With r²SCAN+rVV10, we obtain for CuHfTaS5 in Cmc21 a cell volume V (Z = 4) of 677.1 Å³ and a volume per atom of 21.16 Å³.

Calculations on CdZn4Te5 in I-4 with HSEsol yield a volume of the conventional unit cell of 581.2 Å³, a number of formula units Z of 2 and a volume per atom of 29.06 Å³.

Calculations on MnFeAl2 in Pmmm with r2SCAN meta-GGA yield a volume of the conventional unit cell (4 atoms) of 53.00 Å³.

Calculations on Cs3Mg2ZnBi3 in Pmmn with r²SCAN+rVV10 yield a volume of the unit cell of 655.4 Å³ and a number of formula units Z of 2.

With DFT (PBEsol), we obtain for CoNi3H4 in Pm-3m a cell volume (Z = 1) of 49.42 Å³.

Calculations on Pd7Ni5 in C2/m with r2SCAN meta-GGA yield a volume of the unit cell of 321.6 Å³ and a number of atoms in the cell of 24.

With r2SCAN meta-GGA, we obtain for Na6CoS4 in P63mc a unit cell volume of 465.5 Å³ and a number of atoms in the cell of 22.

Calculations on TmCo2Si2 in I4/mmm with r2SCAN meta-GGA yield a unit cell volume (Z = 2) of 140.5 Å³ and a volume per atom of 14.05 Å³.

Calculations on YGaO3 in Imma with SevenNet-0+D3(BJ) (machine-learned potential) yield a unit-cell volume of 224.5 Å³ and a number of formula units Z of 4.

Calculations on rock-salt indium(II) telluride with revPBE+D3(BJ) yield a unit cell volume (Z = 4) of 232.7 Å³.

With r²SCAN+rVV10, we obtain for WTc2Si in Fm-3m a volume of the conventional unit cell of 222.4 Å³ and a number of formula units Z of 4.

With PET-OMat-S (machine-learned potential), we obtain for V2Se3 in P21/m a unit-cell volume of 186.5 Å³ and a number of formula units Z of 2.